Computed values

InSeS2 (space group P1, #1) by HSE06+D3(BJ) -> unit cell volume 197.8 Å³, number of atoms in the cell 8, volume per atom 24.73 Å³
EuK2O3 (space group C2/c, #15) by DFT (r2SCAN) -> volume of the conventional unit cell (Z = 8) 826.6 Å³
SnGe5P6 (space group Cm, #8) by r2SCAN+D3(BJ) -> unit cell volume 539.0 Å³, number of atoms in the cell 24
CdZnO4 (space group P21/c, #14) by DFT (r2SCAN) -> unit cell volume 132.6 Å³, number of formula units Z 2
Co2YLaCSi2 (space group Cm, #8) by hybrid DFT (HSE06) -> conventional cell volume 224.9 Å³, number of formula units Z 2, volume per atom 16.06 Å³
fcc tantalum by DFT (r2SCAN) -> unit cell volume 74.65 Å³, number of atoms in the cell 4
AlSc4CuTe8 (space group P-42m, #111) by PET-OMat-S (machine-learned potential) -> conventional cell volume (Z = 1) 503.6 Å³
tetragonal rutile tin dioxide by MACE-MPA-0 (machine-learned potential) -> cell volume (6 atoms) 75.20 Å³
scandium(III) sulfide (space group Fddd, #70) by DFT (r2SCAN) -> conventional cell volume 1708 Å³, number of formula units Z 16
MoW3Se12 (space group P4/mmm, #123) by DFT (PBE) -> cell volume V 484.4 Å³, number of formula units Z 1
InPdAu2Cu (space group P3m1, #156) by DFT (r2SCAN) (remark: doubtful: this method may have relaxed the cell to another structure than the given one) -> unit cell volume 90.06 Å³, number of atoms in the cell 5, volume per atom 18.01 Å³
Mo6WC7 (space group P-6m2, #187) by DFT (PBEsol) -> volume of the conventional unit cell 142.7 Å³, number of formula units Z 1
Ba2GaGeN (space group P21/m) by DFT (PBE) -> cell volume 274.4 Å³, number of formula units Z 2
GaInAs2 (space group P3m1, #156) by DFT-LDA -> unit-cell volume 100.8 Å³, number of formula units Z 1, volume per atom 25.19 Å³
Zr2GeSi3 (space group C2, #5) by PET-OMat-S (machine-learned potential) -> unit cell volume 205.9 Å³, number of formula units Z 2, volume per atom 17.15 Å³
Ga2Zn3Ag3 (space group C2/m, #12) by DFT (r2SCAN) -> unit-cell volume (16 atoms) 259.6 Å³, volume per atom 16.23 Å³